- non-crystalline SiLaAlOxNy (Si:La:Al = 61:34:5, O:N = 81:19): r2SCAN+rVV10 (remark: a learned potential made the glass) mass density (ρ) 4.19 g/cm3
- CeVOTe2 (space group C2/m): r²SCAN shear modulus μ 34.0 GPa, E-modulus 86.7 GPa, ν 0.27, calculated density 6.79 g/cm3, hydrostatic bulk modulus 61.5 GPa, universal anisotropy index A^U 0.84
- InGa2N2As (space group P3m1), pressurized to 15 GPa: PBEsol V/N 14.5 Å³/atom
- AlB4N5 (space group Imm2): SCAN (remark: doubtful: it includes the strain energy of another functional's geometry) formation energy from the elements -1.26 eV per atom